r²SCAN run on Ga2Zn3Ba3 [Cmcm, orthorhombic] finished: stiffness matrix element C44 = 13.3 GPa, stiffness matrix element C55 = 23.2 GPa, stiffness matrix element C66 = 3.9 GPa
r²SCAN run on InNi2La4Ge4 [C2/m, monoclinic] finished: stiffness matrix element C11 = 136 GPa, stiffness matrix element C12 = 65.8 GPa, stiffness matrix element C13 = 29.7 GPa, stiffness matrix element C22 = 137 GPa, stiffness matrix element C23 = 53.0 GPa, stiffness matrix element C33 = 133 GPa
r2SCAN+U run on NiMg7Si4O16 [P-1, triclinic] finished: stiffness matrix element C44 = 69.1 GPa, stiffness matrix element C55 = 83.9 GPa, stiffness matrix element C66 = 83.0 GPa, stiffness matrix element C14 = -1.7 GPa, stiffness matrix element C15 = -1.8 GPa, stiffness matrix element C16 = 1.7 GPa
r2SCAN+U run on MnNiAg2O4 [P2/m, monoclinic] finished: stiffness matrix element C46 = -0.3 GPa
r²SCAN run on IrNiSrP2 [I-4m2, tetragonal] (remark: elastically unstable) finished: stiffness matrix element C11 = 176 GPa, stiffness matrix element C12 = 49.1 GPa, stiffness matrix element C13 = 65.5 GPa, stiffness matrix element C33 = 106 GPa, stiffness matrix element C44 = 24.0 GPa, stiffness matrix element C66 = -3.2 GPa
r2SCAN+rVV10 run on ordered SnSe0.5S0.5 [Pmc21, orthorhombic] finished: stiffness matrix element C11 = 80.2 GPa, stiffness matrix element C12 = 32.6 GPa, stiffness matrix element C13 = 14.8 GPa, stiffness matrix element C22 = 35.7 GPa, stiffness matrix element C23 = 18.0 GPa, stiffness matrix element C33 = 55.4 GPa
r²SCAN run on CuCaBaO3 [C2/m, monoclinic] finished: stiffness matrix element C11 = 189 GPa, stiffness matrix element C12 = 81.1 GPa, stiffness matrix element C13 = 66.0 GPa, stiffness matrix element C22 = 191 GPa, stiffness matrix element C23 = 54.7 GPa, stiffness matrix element C33 = 164 GPa
r²SCAN run on MoTaB2 [Amm2, orthorhombic] finished: stiffness matrix element C11 = 583 GPa, stiffness matrix element C12 = 189 GPa, stiffness matrix element C13 = 178 GPa, stiffness matrix element C22 = 525 GPa, stiffness matrix element C23 = 200 GPa, stiffness matrix element C33 = 568 GPa